Simulation summary

formula, space group, method, result
SnCo2Hf2, P4/mbm, r²SCAN, Co-projected spin moment magnitude from a calculation with spin-orbit coupling 1.39 Bohr magnetons
Ce3Cm5N8, R-3m, r²SCAN, Ce-projected spin moment magnitude from a calculation with spin-orbit coupling 0.48 Bohr magnetons; abs(m_s) on Cm (SOC) 6.31 Bohr magnetons
CaEuAu2Sb2, P3m1, r2SCAN+rVV10, Eu-projected spin moment magnitude from a calculation with spin-orbit coupling 6.84 Bohr magnetons; total spin moment (SOC included) 6.97 μB per formula unit
Ir3Co3Mo2, P-6m2, r²SCAN, Mo-projected spin moment magnitude from a calculation with spin-orbit coupling 0.23 Bohr magnetons; Co-projected spin moment magnitude from a calculation with spin-orbit coupling 1.51 Bohr magnetons; total spin moment (SOC included) 3.68 μB per formula unit
Am4O3Br4, Pmm2, r2SCAN+rVV10, Am-projected spin moment magnitude from a calculation with spin-orbit coupling 5.46 Bohr magnetons; total spin moment (SOC included) 25.39 μB per formula unit
MnHg3O2F6, P-3m1, r2SCAN+U+rVV10, Mn-projected spin moment magnitude from a calculation with spin-orbit coupling 2.52 Bohr magnetons
Pt3IrLa2As4, P-4m2, r²SCAN, Ir-projected spin moment magnitude from a calculation with spin-orbit coupling 0.23 Bohr magnetons; total spin moment (SOC included) 0.38 μB per formula unit
GaCo2Hf2, Immm, r²SCAN, Co-projected spin moment magnitude from a calculation with spin-orbit coupling 0.95 Bohr magnetons; total spin moment (SOC included) 1.54 μB per formula unit
W2Fe2Ca3O12, Pm, r2SCAN+U, Fe-projected spin moment magnitude from a calculation with spin-orbit coupling 4.00 Bohr magnetons
IrRhCr, I4mm, r²SCAN, Cr-projected spin moment magnitude from a calculation with spin-orbit coupling 2.53 Bohr magnetons
PuCsF4, Pnma, r2SCAN+U, Pu-projected spin moment magnitude from a calculation with spin-orbit coupling 4.22 Bohr magnetons; total spin moment (SOC included) 4.85 μB per formula unit
Pt3Ni4Co, P4/mmm, r²SCAN, Co-projected spin moment magnitude from a calculation with spin-orbit coupling 2.09 Bohr magnetons; Pt-projected spin moment magnitude from a calculation with spin-orbit coupling 0.32 Bohr magnetons; total spin moment (SOC included) 6.09 μB per formula unit
Ir3FeZr2Si4, P-4m2, r²SCAN, Fe-projected spin moment magnitude from a calculation with spin-orbit coupling 1.82 Bohr magnetons
VSnInBr6, P312, r2SCAN+U+rVV10, V-projected spin moment magnitude from a calculation with spin-orbit coupling 2.40 Bohr magnetons
IrRhNiO6, P-31c, r2SCAN+U, Ni-projected spin moment magnitude from a calculation with spin-orbit coupling 1.61 Bohr magnetons; Rh-projected spin moment magnitude from a calculation with spin-orbit coupling 0.55 Bohr magnetons; Ir-projected spin moment magnitude from a calculation with spin-orbit coupling 0.81 Bohr magnetons; O-projected spin moment magnitude from a calculation with spin-orbit coupling 0.25 Bohr magnetons; total spin moment (SOC included) 1.78 μB per formula unit
CoHf4Si, P4/mcc, r²SCAN, Co-projected spin moment magnitude from a calculation with spin-orbit coupling 0.19 Bohr magnetons
Rb2CuHgBr6, P21/c, r2SCAN+U+rVV10, Cu-projected spin moment magnitude from a calculation with spin-orbit coupling 0.43 Bohr magnetons
TaCoTe3, P21/m, r2SCAN+rVV10, Co-projected spin moment magnitude from a calculation with spin-orbit coupling 1.59 Bohr magnetons
CuPbNa2F6, P21/c, r2SCAN+U, Cu-projected spin moment magnitude from a calculation with spin-orbit coupling 0.80 Bohr magnetons
PuLiRb2F6, Fm-3m, r2SCAN+U, Pu-projected spin moment magnitude from a calculation with spin-orbit coupling 4.20 Bohr magnetons; total spin moment (SOC included) 4.86 μB per formula unit
UBa2KO5, Immm, r2SCAN+U, U-projected spin moment magnitude from a calculation with spin-orbit coupling 0.85 Bohr magnetons
PuFr2Br6, P-3m1, r2SCAN+rVV10, Pu-projected spin moment magnitude from a calculation with spin-orbit coupling 3.81 Bohr magnetons
NpY2O6, P42/mnm, r²SCAN, Np-projected spin moment magnitude from a calculation with spin-orbit coupling 0.95 Bohr magnetons; total spin moment (SOC included) 0.95 μB per formula unit
MnYbF6, P-1, r2SCAN+U, Yb-projected spin moment magnitude from a calculation with spin-orbit coupling 0.85 Bohr magnetons; Mn-projected spin moment magnitude from a calculation with spin-orbit coupling 3.29 Bohr magnetons; total spin moment (SOC included) 3.08 μB per formula unit
URh2Na3S6, C2/m, r²SCAN, U-projected spin moment magnitude from a calculation with spin-orbit coupling 1.82 Bohr magnetons
CrCu2Te4, P-42m, r2SCAN+rVV10, Cr-projected spin moment magnitude from a calculation with spin-orbit coupling 2.30 Bohr magnetons
Am6TeO12, R-3, r²SCAN, Am-projected spin moment magnitude from a calculation with spin-orbit coupling 5.13 Bohr magnetons; total spin moment (SOC included) 35.01 μB per formula unit
FrMnInF6, Imma, r2SCAN+U, Mn-projected spin moment magnitude from a calculation with spin-orbit coupling 4.20 Bohr magnetons
Tl2RhNp3O12, P1, r2SCAN+U, Rh-projected spin moment magnitude from a calculation with spin-orbit coupling 0.48 Bohr magnetons; Np-projected spin moment magnitude from a calculation with spin-orbit coupling 0.93 Bohr magnetons
Ir3RhFe6, P21/m, r²SCAN, Rh-projected spin moment magnitude from a calculation with spin-orbit coupling 1.12 Bohr magnetons; Ir-projected spin moment magnitude from a calculation with spin-orbit coupling 0.95 Bohr magnetons; total spin moment (SOC included) 22.94 μB per formula unit
Pt4MnCa2Ge3, P-4m2, r²SCAN, Mn-projected spin moment magnitude from a calculation with spin-orbit coupling 3.92 Bohr magnetons
VI2·2H2O, P-1, r2SCAN+U+rVV10, V-projected spin moment magnitude from a calculation with spin-orbit coupling 2.26 Bohr magnetons